1. Na2Ga2Te3Se (space group C2): r2SCAN+rVV10 E above hull 20 meV per atom, E_coh 3.08 eV per atom, theoretical density 4.35 g/cc, formation enthalpy with spin-orbit coupling -0.756 eV per atom